DFT results

crystal & symmetry & case & functional & remark & cleavage energy [J/m2] \\
\hline
2H-NbS$_2$ & - & isolated sheet, N = 3 layers & PBE+D3(BJ) & - & 0.55 \\
tetragonal CuSnO$_2$ & P4mm & isolated sheet, N = 2 layers & PBE+D3(BJ) & - & 0.39 \\
orthorhombic Sb$_2$Se$_3$ & Pnma & isolated sheet, 1 monolayer & PET-OMAD-S+D3(BJ) (machine-learned potential) & - & 0.90 \\
alpha-MgCl$_2$ & - & isolated sheet, N = 2 layers & PET-OMat-S+D3(BJ) (machine-learned potential) & - & 0.21 \\
hexagonal BP & P6$_3$/mmc & isolated sheet, N = 5 layers & rev-vdW-DF2 & - & 0.39 \\
orthorhombic BN & Fmm2 & isolated sheet, N = 5 layers & LDA & doubtful: it includes the strain energy of another functional's geometry & 0.14 \\
rhombohedral Hf$_2$N$_2$ClBr & R3m & isolated sheet, N = 2 layers & MACE-MPA-0+D3(BJ) (machine-learned potential) & - & 0.30 \\
W2Se3Te & P21/m & sheet, 2 layers & PBE+D3(BJ) & - & 0.61 \\
MoReSe4 & Cm & sheet, 1 layer & PBE+D3(BJ) & - & 0.59 \\
trigonal ZrTe$_2$ & P$\bar{3}$m1 & isolated sheet, N = 2 layers & PBE+D3(BJ) & - & 0.59 \\
β-MoTe$_2$ & - & isolated sheet, 1 monolayer & PBE+D3(BJ) & - & 0.58 \\
hexagonal GaInS$_2$ & P6$_3$mc & isolated sheet, N = 3 layers & rVV10 & - & 0.32 \\
monoclinic SnGe$_3$S$_2$Se$_2$ & Pm & isolated sheet, 1 monolayer & rVV10 & - & 0.50 \\
Sn2S3Se & Pmc21 & sheet, 2 layers & PBE+D3(BJ) & - & 0.34 \\
orthorhombic PbSe & Cmcm & isolated sheet, 1 monolayer & rev-vdW-DF2 & - & 0.42 \\
tetradymite-type Sb$_2$SeTe$_2$ & R$\bar{3}$m & isolated sheet, N = 2 layers & PBE+D3(BJ) & - & 0.45 \\
monoclinic InSb$_3$Se$_3$Te$_3$ & Pm & isolated sheet, 1 monolayer & PBE+D3(BJ) & - & 0.44 \\
hexagonal NbSe$_2$ & P6$_3$/mmc & isolated sheet, N = 2 layers & PBE+D3(BJ) & - & 0.68 \\
AgAlCl4 & C2/m & sheet, 1 layer & PBE+D3(BJ) & - & 0.21 \\
rhombohedral In$_2$SeS & R3m & isolated sheet, N = 2 layers & PET-MAD-S 1.6+D3(BJ) (machine-learned potential) & - & 0.32 \\
rhombohedral CdCl$_2$ & R$\bar{3}$m & isolated sheet, 1 monolayer & PBE+D3 & - & 0.18 \\
rhombohedral VCl$_3$ & R$\bar{3}$ & isolated sheet, N = 2 layers & PBE+D3(BJ) & - & 0.24 \\
monoclinic MoWO$_4$ & Cm & isolated sheet, N = 3 layers & CHGNet 0.3.0+D3(BJ) (machine-learned potential) & - & 0.63 \\
MoSeS & Pm & sheet, 2 layers & PBE+D3(BJ) & - & 0.56 \\